{"compound": "GaAl3N4", "space_group": "Cm", "method": "r²SCAN", "cell volume V [Å³]": 170.4, "number of atoms in the cell": 16}
{"compound": "orthorhombic BaPdZrSe3", "space_group": "#63", "method": "optB86b-vdW", "volume of the unit cell [Å³]": 570.7, "number of formula units Z": 4}
{"compound": "hexagonal HoThAl6", "space_group": "#187", "method": "r²SCAN", "cell volume [Å³]": 162.6, "number of formula units Z": 1}
{"compound": "orthorhombic Al2Ir", "space_group": "#47", "method": "r2SCAN-L", "conventional cell volume [Å³]": 85.21, "number of formula units Z": 2}
{"compound": "orthorhombic Cs2CdGe3Se8", "space_group": "#19", "method": "r²SCAN", "volume of the conventional unit cell (Z = 4) [Å³]": 1854, "volume per atom [Å³]": 33.10}
{"compound": "orthorhombic BiIBrCl", "space_group": "#62", "method": "r2SCAN+D4", "unit cell volume [Å³]": 595.4, "number of atoms in the cell": 16}
{"compound": "monoclinic Cs6Sb2Se7", "space_group": "#11", "method": "HSE06+D3", "volume of the unit cell [Å³]": 1173, "number of formula units Z": 2}
{"compound": "monoclinic Ac4SbS3", "space_group": "#12", "method": "r²SCAN", "unit cell volume [Å³]": 496.5, "number of formula units Z": 2}
{"compound": "trigonal KNaMnCl6", "space_group": "#149", "method": "r2SCAN+rVV10", "cell volume (Z = 1) [Å³]": 243.9}
{"compound": "SrMnO3", "space_group": "R-3m", "method": "r2SCAN+U", "unit-cell volume (hexagonal axes, Z = 18) [Å³]": 1246}
{"compound": "rhombohedral MgGeTeO6", "space_group": "#146", "method": "HSE", "cell volume V (hexagonal axes) [Å³]": 311.0, "number of atoms in the cell": 27}
{"compound": "hexagonal BaAs", "space_group": "#189", "method": "r²SCAN", "conventional cell volume (Z = 6) [Å³]": 436.1}
{"compound": "tetragonal ZrTaCN", "space_group": "#123", "method": "MACE-MPA-0 (machine-learned potential)", "conventional cell volume [Å³]": 46.49, "number of formula units Z": 1}
{"compound": "MnCrBO4", "space_group": "Pnma", "method": "HSE", "conventional cell volume (28 atoms) [Å³]": 259.3, "volume per atom [Å³]": 9.260}
{"compound": "MgC2", "space_group": "P42/mnm", "method": "BEEF-vdW", "unit cell volume (6 atoms) [Å³]": 78.03, "volume per atom [Å³]": 13.00}
{"compound": "monoclinic Hf2NiIr", "space_group": "#11", "method": "r²SCAN", "cell volume [Å³]": 136.5, "number of formula units Z": 2}
{"compound": "monoclinic TeCl4", "space_group": "#15", "method": "PBE+D3", "unit cell volume (80 atoms) [Å³]": 2413}
{"compound": "fcc Ca", "method": "GGA-PBEsol", "volume of the unit cell [Å³]": 162.4, "number of atoms in the cell": 4}
{"compound": "BaCu2S2", "space_group": "P-3m1", "method": "r2SCAN+rVV10", "unit-cell volume [Å³]": 98.80, "number of atoms in the cell": 5, "volume per atom [Å³]": 19.76}
{"compound": "orthorhombic Sr2Bi2O5", "space_group": "#62", "method": "r2SCANh", "volume of the conventional unit cell [Å³]": 679.3, "number of atoms in the cell": 36}
{"compound": "tetragonal MnFeCo6", "space_group": "#123", "method": "MEAM (force field)", "cell volume [Å³]": 89.95, "number of atoms in the cell": 8, "volume per atom [Å³]": 11.24}
{"compound": "cubic Li3Cd", "space_group": "#225", "method": "PET-OMat-S (machine-learned potential)", "volume of the unit cell [Å³]": 292.0, "number of formula units Z": 4}
{"compound": "tetragonal CaSO4", "space_group": "#88", "method": "r²SCAN", "volume of the unit cell (24 atoms) [Å³]": 273.6, "volume per atom [Å³]": 11.40}
{"compound": "rhombohedral Sr8AuN4", "space_group": "#166", "method": "DFT-LDA", "unit cell volume (hexagonal axes) [Å³]": 1020, "number of atoms in the cell": 39}